Computed values

CoMo<sub>6</sub>Te<sub>6</sub> in C2/m was studied in r²SCAN+rVV10 (remark: the magnetic order is undecided), where its magnetic moment equals 1.77 μB per formula unit.

CCl<sub>3</sub>F<sub>3</sub>Si in C2/m was studied in hybrid DFT (HSE06), where its magnetic moment equals 0.00 μB per formula unit.

Mn<sub>2</sub>Pt<sub>9</sub>Sn in P4/mmm was studied in DFT (r2SCAN), where its magnetic moment equals 9.49 μB per formula unit.

Ca<sub>2</sub>CeNbO<sub>6</sub> in Pc was studied in r²SCAN+U, where its magnetic moment equals 1.0 μB per formula unit.

Within DFT (PBEsol), CoGe<sub>2</sub>Ni<sub>2</sub>W in P4mm (remark: another spin order may be lower) is found to have a magnetic moment of 0.67 μB per formula unit.

Within r²SCANh, Ba<sub>4</sub>O<sub>10</sub>Ru<sub>3</sub> in Cmce (remark: in its own antiferromagnetic order) is found to have a magnetic moment of 0.00 μB per formula unit.

MnRhTe in F-43m was studied in TM, where its magnetic moment equals 4.01 μB per formula unit.

Within DFT (r2SCAN), C<sub>7</sub>Si<sub>2</sub>Zr<sub>8</sub> in R-3m is found to have a magnetic moment of 0.00 μB per formula unit.

Ga<sub>4</sub>HfSiTaZn in Pmm2 was studied in DFT (r2SCAN), where its magnetic moment equals 0.00 μB per formula unit.

KTaSBr4 in C2 was studied in HSE06+D3, where its magnetic moment equals 0.00 μB per formula unit.

Ir<sub>2</sub>MnPd in P4/nmm was studied in DFT (r2SCAN), where its magnetic moment equals 0.00 μB per formula unit.

Within DFT (PBEsol), AgCoW<sub>2</sub> in Pmmm is found to have a magnetic moment of 0.48 μB per formula unit.

Within DFT (r2SCAN), B<sub>2</sub>MgO<sub>6</sub>Zr in R-3 is found to have a magnetic moment of 0.00 μB per formula unit.

W5B2S in I4/mcm was studied in DFT (r2SCAN), where its magnetic moment equals 0.00 μB per formula unit.

CdP<sub>3</sub>YZn<sub>2</sub> in Cmc2<sub>1</sub> was studied in DFT (PBEsol), where its magnetic moment equals 0.00 μB per formula unit.

AlMoO<sub>3</sub> in P2<sub>1</sub>/m was studied in r²SCAN+U, where its magnetic moment equals 0.00 μB per formula unit.

Within DFT (r2SCAN), epsilon-bismuth sesquioxide is found to have a magnetic moment of 0.00 μB per formula unit.

Within DFT (r2SCAN), Ge<sub>5</sub>Te<sub>6</sub> in C2/c is found to have a magnetic moment of 0.00 μB per formula unit.

MnPd4Ni in P-1 was studied in DFT (PBEsol) (remark: another spin order may be lower), where its magnetic moment equals 0.92 μB per formula unit.

AuCrTe<sub>2</sub> in P-3m1 was studied in DFT (r2SCAN), where its magnetic moment equals 0.00 μB per formula unit.

Within DFT (r2SCAN), ZnHfErSi2 in C2/m (remark: 4f moments left out) is found to have a magnetic moment of 0.00 μB per formula unit.

Within DFT (r2SCAN), Pr<sub>2</sub>S<sub>8</sub>Si<sub>2</sub>Sr in Cc (remark: 4f moments left out) is found to have a magnetic moment of 0.00 μB per formula unit.

Cd<sub>2</sub>Mn<sub>3</sub>O<sub>8</sub> in C2/m was studied in PBEsol+U, where its magnetic moment equals 9.00 μB per formula unit.

CdCuAl4O8 in F-43m was studied in DFT (PBE) (remark: another spin order may be lower), where its magnetic moment equals 1.00 μB per formula unit.